{"compound": "HfZrO₄", "space_group": "Pc", "system": "(Sr_Hf–Y_Zr) defect complex, atomically ordered alloy", "method": "r²SCAN", "remark": "the host may rearrange around Sr_Hf–Y_Zr(0)", "(0/1-) level relative to the valence band maximum [eV]": 0.18}
{"compound": "Ag2Sc2HfS6", "space_group": "P-31m", "system": "S vacancy", "method": "r2SCAN with HSE06 band edges", "remark": "further charges may be stable; The perfect crystal gains by a distortion that a defect or a carrier set off in another calculation, so it is probably unstable at 0 K, and these numbers are for the undistorted form", "(2+/0) level relative to the valence band maximum [eV]": 0.89, "(2+/0) level's depth below the conduction band minimum [eV]": 0.97}
{"compound": "GaAlF6", "space_group": "R-3", "system": "S on F's site", "method": "r2SCAN with HSE06 band edges", "remark": "further charges may be stable", "(3+/1+) level relative to the valence band maximum [eV]": 2.80, "(3+/1+) level's depth below the conduction band minimum [eV]": 6.12, "(1+/0) level relative to the valence band maximum [eV]": 3.74, "(1+/0) level's depth below the conduction band minimum [eV]": 5.18, "(0/1-) level relative to the valence band maximum [eV]": 6.04, "(0/1-) level's depth below the conduction band minimum [eV]": 2.88}
{"compound": "YAl₃N₄", "space_group": "Cm", "system": "V_N, on the 2a site, fractional coordinates 0.57, 0, 0.27", "method": "HSE", "remark": "further charges may be stable", "(0/1-) level relative to the valence band maximum [eV]": 3.23, "(0/1-) level's depth below the conduction band minimum [eV]": 0.51}
{"compound": "skutterudite CoAs3", "space_group": "Im-3", "system": "O on As's site", "method": "r2SCAN with HSE06 band edges", "remark": "further charges may be stable", "(0/1-) level relative to the valence band maximum [eV]": 0.45, "(0/1-) level's depth below the conduction band minimum [eV]": 0.15}
{"compound": "K₂SeBr₆", "space_group": "P4/mnc", "system": "Hᵢ", "method": "r2SCAN+rVV10 with HSE06 band edges", "(1+/0) level relative to the valence band maximum [eV]": 1.35, "(1+/0) level's depth below the conduction band minimum [eV]": 1.12}
{"compound": "Cu₂CdSiTeSe₃", "space_group": "Cm", "system": "Cr_Cu", "method": "HSE", "(1+/0) level relative to the valence band maximum [eV]": 0.67, "(1+/0) level's depth below the conduction band minimum [eV]": 0.71}
{"compound": "Y₂MoO₃(SeO₃)₃", "space_group": "P-1", "system": "F_O, Wyckoff 2i, at 0.08 0.6 0.38 in direct coordinates", "method": "r2SCAN with HSE06 band edges", "(1+/0) level relative to the valence band maximum [eV]": 3.01, "(1+/0) level's depth below the conduction band minimum [eV]": 1.17, "(0/1-) level relative to the valence band maximum [eV]": 3.37, "(0/1-) level's depth below the conduction band minimum [eV]": 0.81}
{"compound": "Lu2WO6", "space_group": "P2/c", "system": "interstitial Lu", "method": "r2SCAN with HSE06 band edges", "(3+/2+) level relative to the valence band maximum [eV]": 3.42}
{"compound": "La3CuGeS7", "space_group": "P63", "system": "Mg on La's site", "method": "HSE", "remark": "further charges may be stable", "(0/1-) level relative to the valence band maximum [eV]": 0.49, "(0/1-) level's depth below the conduction band minimum [eV]": 2.22}
{"compound": "YSc2N3", "space_group": "P-3m1", "system": "interstitial Sc", "method": "r2SCAN with HSE06 band edges", "remark": "further charges may be stable", "(3+/2+) level relative to the valence band maximum [eV]": 0.90, "(3+/2+) level's depth below the conduction band minimum [eV]": 0.01, "(2+/1+) level relative to the valence band maximum [eV]": 0.91, "(2+/1+) level's depth below the conduction band minimum [eV]": 0.00, "(1+/0) level relative to the valence band maximum [eV]": 0.91, "(1+/0) level's depth below the conduction band minimum [eV]": 0.00}
{"compound": "NbFeSb", "space_group": "F-43m", "system": "Sb vacancy", "method": "r2SCAN with HSE06 band edges", "(0/1-) level relative to the valence band maximum [eV]": 0.71, "(0/1-) level's depth below the conduction band minimum [eV]": 0.56, "(1-/2-) level relative to the valence band maximum [eV]": 0.82, "(1-/2-) level's depth below the conduction band minimum [eV]": 0.45, "(2-/3-) level relative to the valence band maximum [eV]": 0.92, "(2-/3-) level's depth below the conduction band minimum [eV]": 0.34}